| Crystal | Symmetry | Theory | Result |
|---|---|---|---|
| TeSe2 | No. 92 | PBE0-1/3 | unit-cell volume (12 atoms) 376.2 Å³ |
| MgCaGe | No. 62 | r2SCAN | unit-cell volume (Z = 4) 277.3 Å³; volume per atom 23.11 Å³ |
| Al2CrTi3N2 | No. 194 | r2SCAN | unit-cell volume 407.4 Å³; number of formula units Z 4 |
| NaScTe2 | R-3m | r2SCAN+rVV10 | unit-cell volume (hexagonal axes) 341.3 Å³; number of formula units Z 3 |
| Y2GeSiO7 | No. 8 | PBE | unit-cell volume 305.6 Å³; number of formula units Z 2 |
| SnFe3 | No. 225 | MACE-MPA-0 (machine-learned potential) | unit-cell volume (Z = 4) 218.5 Å³ |
| Al7Pd16Y6 | No. 225 | r2SCAN | unit-cell volume (Z = 4) 2010 Å³ |
| Zn3Al5Au4 | No. 111 | PBE | unit-cell volume 224.8 Å³; number of atoms in the cell 12; volume per atom 18.73 Å³ |
| Cr4NbN | No. 129 | r2SCAN | unit-cell volume 147.4 Å³; number of formula units Z 2; volume per atom 12.28 Å³ |
| K2ZnN12 | No. 81 | r2SCAN | unit-cell volume (Z = 1) 327.3 Å³; volume per atom 21.82 Å³ |
| AlSc3N4 | No. 166 | r2SCAN | unit-cell volume (hexagonal axes) 255.9 Å³; number of formula units Z 3 |
| Sc6BBi2 | No. 225 | r2SCAN | unit-cell volume (36 atoms) 794.5 Å³ |